Computed values

## Ba2FeO6Rh [Fm-3m]
r²SCAN+U results
magnetisation μ0M: 0.63 T
spin polarisation at the Fermi level: -100 %

## IrO6SnSr2 [P21/c]
r²SCAN results
remark: without LO-TO splitting
highest phonon wavenumber at q = 0 (without LO–TO splitting): 738 cm⁻¹

## CaGa8Ni4 [I4/mmm]
r²SCAN results
width of the photon-energy range with hyperbolic dispersion: 0.00 eV
average interband contribution to Im(ε) in the 800–2500 nm range: 42

## BaPt2Cu2 [I4/mmm]
AM05 results
E_f: -0.20 eV atom⁻¹

## hexagonal GaN(11-20) with a SrHg(110) overlayer
r²SCAN+rVV10 results
remark: this method failed a lab check: work of separation
work per unit area to separate the interface into two free surfaces: 1.33 J/m²

## a-B0.37Si0.32Y0.31O1.66
r²SCAN+rVV10 results
remark: a learned potential made the glass
harmonic specific heat at 500 K: 0.783 kJ/(kg K)
harmonic specific heat at 600 K: 0.831 kJ/(kg K)

## HfZn2 [P-62m]
r²SCAN results
R at λ = 450 nm: 51 %
R at λ = 550 nm: 56 %
R at λ = 633 nm: 56 %
R at λ = 650 nm: 55 %

## RuPdZnGa [F-43m], neutral Zn-on-Ga antisite, 32-atom cell
r²SCAN+rVV10 results
electronic density of states near the Fermi level (within about 0.4 eV): 0.373 states/eV per atom

## SnS(100) with a RbErO2(10-14) overlayer
r²SCAN+rVV10 with HSE06 band edges results
remark: 4f levels left out
band offset VBM(RbErO2) − VBM(SnS): -2.11 eV
band offset CBM(RbErO2) − CBM(SnS): 1.75 eV

## LiLuF4 (LuLF) [I41/a]
B3LYP results
elastic stiffness coefficient c33: 168 GPa
elastic stiffness coefficient c44: 41.8 GPa
elastic stiffness coefficient c66: 27.8 GPa

## a-Ta0.58Y0.37Hf0.05O2.1
r²SCAN+rVV10 results
remark: a learned potential made the glass
average Z*(Hf): 5.23 e
average Z*(O): -2.38 e
average Z*(Ta): 5.62 e
average Z*(Y): 4.04 e

## Se2SrTe [Pm]
r²SCAN+rVV10 results
mean Bader charge on strontium atoms: 1.51 e
mean Bader charge on tellurium atoms: 0.28 e
mean Bader charge on selenium atoms: -0.90 e

## GeSc2Te4 [R-3m]
r²SCAN+rVV10 results
E_f: -0.97 eV atom⁻¹

## Br4GaK2Na [P2/m]
r²SCAN+rVV10 shifted to the HSE06 gap results
refractive index (589 nm, nearly ⊥ bc plane): 1.85
nb(589 nm): 1.86
principal refractive index at 589 nm (axis inclined 7° to c): 1.87

## GaO4V2 [I41/amd]
r²SCAN+U results
magnetization M: 0.00 μ_B/atom

## HTeY [P-6m2], uniaxial strain ε = -3.6% along [0001]
SevenNet-0+D3(BJ) (machine-learned potential) results
E(ε) − E(0): 9.629 meV/atom
applied uniaxial stress (σ > 0 for tension): -4.517 GPa